{"compound": "GdNi₂", "space_group": "Fd-3m", "measured": "saturation magnetisation = 1.696 T (MgCu2 type, 0 K)", "method": "DFT (r2SCAN)", "largest local moment [μB]": 7.13, "μ0M [T]": 1.80, "magnitude of the spin polarization at the Fermi level [%]": 19, "energy of the lowest non-ferromagnetic order relative to the ferromagnetic state [meV per magnetic atom]": 8}